Simulation summary

Ta₂RuRh (I4/mmm)
functional: r2SCAN
energy of formation: -0.39 eV per atom